DFT results

Ca2Mn2C3 (calcium manganese carbide) (No. 12) by r2SCAN meta-GGA → shear elastic modulus 50.6 GPa, E-modulus 130 GPa, Poisson's ratio 0.29, density 4.07 g cm⁻³, B 101 GPa, universal anisotropy index A^U 1.6
antifluorite Na2S (No. 225) by BLYP → isotropic shear modulus 18.0 GPa, polycrystalline Young's modulus E 44.0 GPa, Poisson's ratio (polycrystalline average) 0.223, elastic modulus C11 52.2 GPa, elastic modulus C12 13.6 GPa, elastic modulus C13 13.6 GPa; vs experiment: C11 = 81.4 GPa (antifluorite), C12 = 33.4 GPa (antifluorite)